Simulation summary

CoFeSc2GaO7 (Pmma); r2SCAN+U; energy gain ΔE of the spin-spiral (SS) state vs. the lowest collinear state 4.1 meV per magnetic atom; spin-spiral period length 2π/q 9 angstrom; angular deviation δθ from collinearity for the nearest twisted spin pair in the magnetic spiral 69 degrees; twist rate of the spin spiral 418 ° per nm